DFT results

Compound  Symmetry  System  Theory  Result
ScNaP₂O₇  P2₁/c  -  DFT (r2SCAN)  electron density-of-states effective mass 14 m_e; effective density of states for electrons at T = 300 K 1.3e+21 cm^-3; energy difference between the first and second conduction bands 0.00 eV; effective hole mass 3.8 m_e; DOS effective mass m*_DOS (holes) 3.7 m_e; valence-band effective DOS at 300 K 1.8e+20 cm^-3
(100) BiLa₃O₃ surface  C2/m  O termination above La₂Bi  DFT (r2SCAN)  γ_surf 0.6 J m-2